Simulation summary

- Ba2MnTaO6 in Fm-3m: r2SCAN meta-GGA crystal density 7.559 g cm⁻³, average nearest-neighbor distance 2.179 Å, unit-cell parameter a 8.108 Å, mean bond length between the Mn site and its 6 nearest neighbours 2.054 Å